Simulation summary

We ran vdW-DF2 on LaIrSiP in P4/nmm and found that its density of states within about 0.4 eV of the Fermi energy is 0.344 states/eV per atom.

When a random solid solution of Gd<sub>x</sub>Y<sub>1−x</sub>AlO<sub>3</sub> (x = 0.125) in Pnma is calculated with r²SCAN, the heat of formation is -3.63 eV/atom.